DFT results

crystal	space group	case	theory	remark	result
wurtzite-derived Mg2SbN3	Cmc21	Sb on N's site, site 8b at 0.16 0.17 0.39, in equilibrium with the phases into which the crystal would decompose	r2SCAN with HSE06 band edges	further charges may be stable	ΔHf (EF = E_VBM + Eg/2) 4.24 eV
CaLaF5	C2/c, No. 15	-	HSE06	-	computed minimum direct band gap 9.03 eV; computed band gap with SOC 8.99 eV
MoO2 (100) with a Pt3Sn (111) overlayer	-	-	r2SCAN+rVV10	this method failed its lab check	separation work 1.68 J/m2; adhesion energy Wad (capped at twice the metal's surface energy) 1.68 J/m2; Young–Dupré contact angle 91 degrees
Si2BAs	I-42d, No. 122	-	GW (G0W0 from HSE06)	-	computed minimum direct band gap 0.90 eV; Z factor at the valence band edge 0.80; Z factor at the conduction band edge 0.81; computed band gap with SOC 0.86 eV; computed lowest direct energy gap with spin–orbit effects 0.86 eV
a-Ge8Se72Te20	-	-	r2SCAN+rVV10	a learned potential made the glass	density ρ 4.62 g/cm³
Ca5Ag4Al	P4/mmm, No. 123	-	r2SCAN	-	⟨V_Bader⟩(Ca) 15.1 Å³; ⟨V_Bader⟩(Ag) 34.8 Å³; ⟨V_Bader⟩(Al) 36.8 Å³
orthorhombic perovskite CaRuO3	-	-	r2SCAN	-	ruthenium site moment 1.14 μB
Eu2DyNbO6	I4/m, No. 87	-	r2SCAN	4f levels left out	E_above_hull 23 meV per atom; density ρ 7.79 g/cm³; net moment μ_net not counting the dysprosium 4f electrons 14 μB per formula unit
Rb3TcCl7	Cm, No. 8	-	r2SCAN+rVV10	-	total magnetic moment per atom 0.00 μB/atom
CsNaPdBi2	Cmcm, No. 63	-	r2SCAN+rVV10 shifted to the HSE06 gap	-	computed blueshift of the absorption onset from the bandgap 0.41 eV; lowest photon energy with direct absorption coefficient α_dir ≥ 10 μm⁻¹ 1.24 eV; α at 589 nm (direct transitions only) 48 per μm; ideal solar cell efficiency for a 0.5 μm thick absorber with direct absorption only 16.7 %
In3O3N	R-3m, No. 166	-	r2SCAN	-	mh* (ab plane) 1.5 m₀; hole effective mass along the c axis 5.5 m₀
AlSiTe	R-3m, No. 166	-	r2SCAN+rVV10	-	rms vibrational amplitude of aluminum along a single axis at T = 0 K 0.054 Å; rms vibrational amplitude of silicon along a single axis at T = 0 K 0.051 Å; rms vibrational amplitude of tellurium along a single axis at T = 0 K 0.040 Å
Cs3RbTe4	Pm, No. 6	-	PET-OMAD-S (machine-learned potential)	-	heat of formation -0.85 eV atom⁻¹
CaTi2O5	Pmmn, No. 59	hole carriers	HSE06+SOC	-	900 K Seebeck coefficient when doped to 1e+18 carriers per cubic centimeter 856 uV/K; 900 K Seebeck coefficient when doped to 1e+19 carriers per cubic centimeter 658 uV/K; 900 K Seebeck coefficient when doped to 1e+20 carriers per cubic centimeter 460 uV/K; 900 K Seebeck coefficient when doped to 1e+21 carriers per cubic centimeter 263 uV/K
C10H6N4O5Zn	P-1	-	r2SCAN+rVV10	-	nearest-neighbour bond length d(Zn–O) 1.92 Å
ScCr2C2	Fddd, No. 70	-	r2SCAN	-	EFG Vzz (Sc) -5.82 ×10²¹ V/m²; EFG asymmetry parameter η at the Sc site 0.11; Sc quadrupolar coupling constant CQ (absolute value) 30.9 MHz; highest zero-field quadrupole resonance frequency of the Sc nuclei 6.62 MHz; EFG Vzz (Cr) -2.97 ×10²¹ V/m²; EFG asymmetry parameter η at the Cr site 0.14